Simulation summary

With DD-RSH-CAM, we obtain for AgAsF6 in R-3 a calculated band gap by DD-RSH-CAM of 8.35 eV.